Computed values

r2SCAN gives CoSbS (space group Pbca) (temperature: 900, carriers: electrons, doping: 19) a longitudinal (P-wave) modulus fed into AMSET of 243 GPa.